Within DFT-r2SCAN, orthorhombic ordered Cd0.25Zn0.75S (Pmn21) is found to have a volume of the conventional unit cell of 335.1 Å³ and a number of atoms in the cell of 16. Within DFT-r2SCAN, CoCuW2P4 (P-3m1) is found to have a volume of the conventional unit cell of 109.8 Å³ and a number of formula units Z of 1. Within DFT-r2SCAN, Ru (Fm-3m) is found to have a unit-cell volume (4 atoms) of 54.46 Å³. Within DFT-r2SCAN, hexagonal ScKTe2 (P63/mmc) is found to have a volume of the conventional unit cell (8 atoms) of 261.3 Å³. orthorhombic PdCo3Pt (Imm2) was studied in EAM (force field), where its unit cell volume equals 126.2 Å³ and its number of formula units Z equals 2. monoclinic InAu8 (C2/m) was studied in PET-MAD-S 1.6 (machine-learned potential), where its cell volume equals 327.4 Å³, its number of formula units Z equals 2 and its volume per atom equals 18.19 Å³. Within DFT-PBE, rhombohedral Sn3VS7Te (R3m) is found to have a volume of the unit cell (hexagonal axes) of 886.2 Å³ and a number of formula units Z of 3. trigonal Zn2Au2CaBa (P-3m1) was studied in PET-MAD-S 1.6 (machine-learned potential), where its volume of the unit cell equals 147.8 Å³ and its number of formula units Z equals 1.